First-principles data

CaAgCdSi2 (I-4m2); PBEsol; volume of the unit cell 195.1 Å³; number of atoms in the cell 10; volume per atom 19.51 Å³